Simulation summary

Hf2TiN (Immm) | DFT (r2SCAN) | √⟨v_F²⟩: 4.26 10⁵ m/s | intraband plasma frequency for a-axis polarisation: 4.66 eV | plasma frequency for light polarized along b: 2.85 eV | c-axis plasma frequency: 3.09 eV